DFT results

La6Mg5Bi (Cmmm) by r²SCAN → V_zz at the Bi nucleus -11.2 ×10²¹ V/m², asymmetry parameter η of the Bi EFG tensor 0.46, Bi quadrupolar coupling constant C_Q (absolute value) 114 MHz, position of the highest-frequency peak in the bismuth NQR spectrum 18.7 MHz
Sn7Te10 (R-3m) by r2SCAN+rVV10 → interband ε_2 at 3 eV 22, interband ε_2 at 5 eV 4.7
RuO2(110) [P42/mnm]/Ca3SnO(110) [Pm-3m] interface by r2SCAN+rVV10 → shortest distance across the interface 2.12 Å, interfacial dipole energy 3.27 eV
UO(P2O7) (C2/m) by HSE06 → calculated energy gap 3.04 eV